Crystal & Symmetry & Functional & Cell volume V [Å³] & Number of formula units Z \\
\hline
HfZrTi2O8 & P-4m2 & SevenNet-l3i5 (machine-learned potential) & 129.7 & 1 \\